Computed values

orthorhombic OsSi2 (Cmce)
functional: r2SCAN meta-GGA
cell volume V: 677.8 Å³
number of atoms in the cell: 48

hexagonal Ba3Fe2RhO9 (P6_3mc)
functional: r2SCAN+U
unit-cell volume (30 atoms): 402.3 Å³

cubic Hf3AuN (Pm-3m)
functional: vdW-DF-C09
unit cell volume: 82.96 Å³
number of formula units Z: 1

trigonal MoSeTe (P3m1)
functional: rVV10
conventional cell volume (Z = 1): 71.26 Å³